Q: What does DFT-r2SCAN give for HoNaP2O7 (P21/c) (remark: 4f levels left out)?
A: The energy above the convex hull is 19 meV per atom and the density ρ is 3.96 g/cm3.

Q: What does HSE06 + spin-orbit coupling give for conduction-band electrons in RhMgAgF6 (P-31c) (remark: The electrons are so heavy that they may hop rather than move in bands, which the calculation assumes)?
A: The highest power factor normalised by the relaxation time at 300 K is 15 ×10¹⁰ W/(m K² s), the highest power factor normalised by the relaxation time at 600 K is 18 ×10¹⁰ W/(m K² s) and the highest power factor normalised by the relaxation time at 900 K is 16 ×10¹⁰ W/(m K² s).

Task: estimate the HSE06 + spin-orbit coupling result for mobile holes (h⁺) in BeCdTe2 (Cm).
Answer: S (600 K, doping 1e+18 cm⁻³) 494 μV/K, S (600 K, doping 1e+19 cm⁻³) 302 μV/K, S (600 K, doping 1e+20 cm⁻³) 147 μV/K and S (600 K, doping 1e+21 cm⁻³) 61 μV/K

Q: What does DFT-r2SCAN give for PdCa2SrBa (P4/mmm)?
A: The spectral width of the hyperbolic regime is 0.00 eV and the interband ε_2 averaged over 800–2500 nm is 29.

Task: estimate the DFT-r2SCAN result for RbMg4PAs2 (P4/mmm) (remark: doubtful).
Answer: CBM effective mass 0.38 m0

Q: What does DFT-r2SCAN give for GaAgSr2F8 (C2/m)?
A: The Frohlich constant for electrons is 5.19, the electron polaron stabilization energy is 203 meV, the m*_pol (electron) is 2.9 m0, the dimensionless Fröhlich hole–phonon coupling constant is 14.7 and the mean longitudinal optical phonon energy is 36 meV.

Q: What does r²SCAN+rVV10 give for C9H16O5 (P21)?
A: The energy above the convex hull is 193 meV per atom, the energy of cohesion is 4.44 eV atom⁻¹ and the density ρ is 1.49 g/cm3.

Task: estimate the DFT-r2SCAN result for Pt3PdBa4 (Pmm2).
Answer: rigidity modulus 17.1 GPa, E-modulus 45.3 GPa, lateral contraction ratio ν 0.32, density ρ 8.65 g/cm3, B 43.1 GPa and universal elastic anisotropy index 0.17

Q: What does GFN1-xTB (tight binding) give for Al3P2As (Imm2) (at 3 GPa)?
A: The V/N is 20.6 Å³ per atom.

Q: What does DFT-HSE06 give for CrPt3S8 (C2/m)?
A: The calculated VBM–CBM gap is 0.00 eV.

Task: estimate the DFT-HSE06 result for the H-Sn pair (H(i)–Sn(In)) in ZB indium phosphide.
Answer: metastable E(2+/+) - E_VBM 1.05 eV, metastable E_CBM - E(2+/+) 0.30 eV, metastable E(+/0) - E_VBM 0.45 eV and metastable E_CBM - E(+/0) 0.90 eV

Task: estimate the DFT-r2SCAN result for AlMoV2 (P4/mmm).
Answer: resistivity × MFP, worst axis 43.0 ×10⁻¹⁶ Ω m²

Q: What does DFT-r2SCAN give for AgZn8 (C2/m) (remark: metallic, and in good metals electrons carry most of the heat)?
A: The bulk-to-shear modulus ratio is 2.65, the longitudinal speed of sound is 4.23 km s⁻¹, the sound velocity v_T (shear mode) is 2.12 km s⁻¹, the mean sound velocity v_m is 2.37 km s⁻¹, the Debye temperature (Θ_D) is 291 K and the glass limit of κ_lat is 0.80 W m-1 K-1.

Q: What does r²SCAN+U give for VRaLiF6 (C2)?
A: The average vanadium spin moment with its induced spin polarisation included is 2 μ_B.

Q: What does DFT-r2SCAN give for Li2CaTa2O7 (I4/mmm)?
A: The in-plane electron effective mass m*_ab is 0.31 m0.

Task: estimate the r²SCAN+rVV10 result for WCu2Te4 (P-42m).
Answer: rigidity modulus 15.7 GPa, E-modulus 38.9 GPa, lateral contraction ratio ν 0.24, density ρ 6.88 g/cm3, B 23.0 GPa and universal elastic anisotropy index 1.2

Task: estimate the r²SCAN + spin-orbit coupling result for conduction-band electrons in Al5P3Se3 (Pmm2).
Answer: highest power factor normalised by the relaxation time at 300 K 5.9 ×10¹⁰ W/(m K² s), highest power factor normalised by the relaxation time at 600 K 19 ×10¹⁰ W/(m K² s) and highest power factor normalised by the relaxation time at 900 K 35 ×10¹⁰ W/(m K² s)

Task: estimate the r²SCAN+rVV10 result for the Ag(111)/scheelite-structured HfGeO4(001) interface.
Answer: metal–substrate distance 2.51 Å

Q: What does HSEsol give for Sn8Zn8Cu15LiOTe7Se24 (P1)?
A: The formation enthalpy is -0.51 eV atom⁻¹.

Q: What does DFT-PBEsol give for As substituting for P (next to 3 Ti and 3 V) in V3TiC2P2 (P3m1) (1 in every 8 substituted)?
A: The mean density of states in a window of roughly ±0.4 eV centred on E_F is 0.390 states/eV per atom.

Q: What does r²SCAN shifted to the HSE06 gap give for praseodymium calcium oxyborate (Cm) (remark: 4f levels left out)?
A: The direct-transition absorption onset at α = 1 × 10⁴ cm⁻¹ is 6.69 eV, the calculated absorption edge offset above E_g is 0.60 eV, the direct-transition absorption onset at α = 10 × 10⁴ cm⁻¹ is 7.03 eV, the direct optical absorption coefficient α at λ = 589 nm is 0.00 per μm and the ideal solar cell efficiency for a 0.5 μm thick absorber with direct absorption only is 0.0 %.

Q: What does DFT-r2SCAN give for Cd2Li2O3 (C2/m)?
A: The n(Cd 4d) per atom summed over filled states is 9.9, the normalized first moment of the occupied Cd 4d projected density of states about the VBM is -7.14 eV, the n(O 2p) per atom summed over filled states is 5.3 and the normalized first moment of the occupied O 2p projected density of states about the VBM is -2.10 eV.

Q: What does DFT-r2SCAN give for LiCaPaF8 (I-4)?
A: The V_zz at the Li nucleus is 0.107 ×10²¹ V/m², the EFG asymmetry (Li) is 0.00, the Li quadrupolar coupling magnitude is 0.104 MHz, the maximum lithium nuclear quadrupole resonance (NQR) frequency is 0.052 MHz, the V_zz at the Ca nucleus is -0.66 ×10²¹ V/m² and the EFG asymmetry (Ca) is 0.00.

Q: What does Boltzmann equation in r²SCAN give for GaTlCs2Te4 (C2/c) (temperature: 300)?
A: The average phonon linewidth-to-frequency ratio at 300 K from the Boltzmann transport equation with r2SCAN is 10.24 %.